Calculated properties

With r2SCAN with HSE06 band edges, we obtain for Ge on B's site in Mg2B2O5 in P-1 (site 2i at 0.16 0.12 0.83, in the growth that favours it most) (remark: further charges may be stable) a formation energy (charge 0, Fermi level at VBM) of 2.81 eV and a formation energy (charge -1, Fermi level at VBM) of 6.60 eV.
Calculations on a P atom occupying a Si lattice site in Li2In2SiSe6 in #9 (under the most favorable growth conditions for the defect) with r2SCAN+rVV10 with HSE06 band edges (remark: further charges may be stable) yield a formation energy (charge +1, Fermi level at VBM) of -0.82 eV, a formation energy (charge -1, Fermi level at VBM) of 3.54 eV, a formation energy (charge -2, Fermi level at VBM) of 6.46 eV and a formation energy (charge -3, Fermi level at VBM) of 8.89 eV.
Calculations on a Li atom occupying a Sr lattice site in Sr2InTaO6 in #14 (under the most favorable growth conditions for the defect) with r2SCAN with HSE06 band edges yield a formation energy (charge +1, Fermi level at VBM) of 1.65 eV, a formation energy (charge 0, Fermi level at VBM) of 2.35 eV and a formation energy (charge -1, Fermi level at VBM) of 3.30 eV.
With r2SCAN with HSE06 band edges, we obtain for a vacant In site in brownmillerite Sr2In2O5 (4b lattice site, (x, y, z) = (0.25, 0.56, 0.03), growth limit where this defect forms most easily) a formation energy (charge +3, Fermi level at VBM) of 3.41 eV, a formation energy (charge +2, Fermi level at VBM) of 3.03 eV, a formation energy (charge +1, Fermi level at VBM) of 2.79 eV, a formation energy (charge 0, Fermi level at VBM) of 2.86 eV, a formation energy (charge -2, Fermi level at VBM) of 4.96 eV and a formation energy (charge -3, Fermi level at VBM) of 6.41 eV.
With r2SCAN with HSE06 band edges, we obtain for a vacant O site in Rb2MoO2F4 in #40 (under the most favorable growth conditions for the defect) (remark: further charges may be stable) a formation energy (charge +2, Fermi level at VBM) of -4.01 eV and a formation energy (charge +1, Fermi level at VBM) of -2.48 eV.
With r2SCAN with HSE06 band edges, we obtain for a C atom occupying an O lattice site in Al3O3N in #166 (under the most favorable growth conditions for the defect) (remark: further charges may be stable) a formation energy (charge -2, Fermi level at VBM) of 10.70 eV.
With r2SCAN with HSE06 band edges, we obtain for an Al atom occupying a Ge lattice site in Na8GeAs4 in #227 (under the most favorable growth conditions for the defect) (remark: further charges may be stable) a formation energy (charge +1, Fermi level at VBM) of 0.28 eV, a formation energy (charge 0, Fermi level at VBM) of 0.15 eV and a formation energy (charge -1, Fermi level at VBM) of 0.80 eV.
With r2SCAN with HSE06 band edges, we obtain for a vacant Si site in CaSiN2 in #61 (8c site (0.18, 0.23, 0.44), most favorable growth conditions for this defect) a formation energy (charge +4, Fermi level at VBM) of 0.60 eV, a formation energy (charge +3, Fermi level at VBM) of 2.07 eV, a formation energy (charge +1, Fermi level at VBM) of 6.25 eV, a formation energy (charge 0, Fermi level at VBM) of 7.50 eV, a formation energy (charge -1, Fermi level at VBM) of 9.43 eV and a formation energy (charge -2, Fermi level at VBM) of 10.99 eV.
With r2SCAN with HSE06 band edges, we obtain for a vacant N site in Mg3MoN4 in #31 (4b site (0.23, 0.68, 0.6), in equilibrium with the compound's decomposition products) (remark: further charges may be stable) a formation energy (charge +3, Fermi level at VBM) of -0.69 eV, a formation energy (charge +2, Fermi level at VBM) of -0.90 eV, a formation energy (charge +1, Fermi level at VBM) of -0.04 eV, a formation energy (charge 0, Fermi level at VBM) of 3.03 eV, a formation energy (charge -1, Fermi level at VBM) of 6.63 eV and a formation energy (charge -2, Fermi level at VBM) of 11.26 eV.
Calculations on a native S interstitial in chalcostibite CuSbS2 (under the most favorable growth conditions for the defect) with r2SCAN+rVV10 with HSE06 band edges yield a formation energy (charge +2, Fermi level at VBM) of 2.40 eV, a formation energy (charge +1, Fermi level at VBM) of 2.23 eV, a formation energy (charge 0, Fermi level at VBM) of 2.19 eV and a formation energy (charge -2, Fermi level at VBM) of 4.25 eV.
With r2SCAN with HSE06 band edges, we obtain for a Mg-on-Li antisite defect in Li2MgSi in #215 (3d position, fractional coordinates 0.5, 0, 0, optimal growth conditions for forming this defect) a formation energy (charge +1, Fermi level at VBM) of 0.01 eV and a formation energy (charge 0, Fermi level at VBM) of 0.49 eV.
With r2SCAN+rVV10 with HSE06 band edges, we obtain for Te vacancy in Ag2MgSiTe4 in I-42m (in the growth that favours it most) (remark: further charges may be stable) a formation energy (charge +2, Fermi level at VBM) of 1.79 eV, a formation energy (charge +1, Fermi level at VBM) of 1.97 eV and a formation energy (charge 0, Fermi level at VBM) of 2.40 eV.